Crystal; Space group; Functional; Result
BaZnSi3O8; P-1; r2SCAN + SOC; "valence spin splitting 0.00 meV; valence spin splitting coefficient α 0.00 eV Å; conduction spin splitting 0.00 meV; conduction spin splitting coefficient α 0.00 eV Å"
Cd2Ta2O7; Fd-3m; r2SCAN + SOC; "valence spin splitting 0.00 meV; valence spin splitting coefficient α 0.00 eV Å; conduction spin splitting 0.00 meV; conduction spin splitting coefficient α 0.00 eV Å"
KNaIn2Br8; I-4m2; r2SCAN + SOC; "valence spin splitting 0.00 meV; conduction spin splitting 0.00 meV"
CuInW2O8; C2/c; r2SCAN + SOC; "valence spin splitting 0.00 meV; valence spin splitting coefficient α 0.00 eV Å; conduction spin splitting 0.00 meV; conduction spin splitting coefficient α 0.00 eV Å"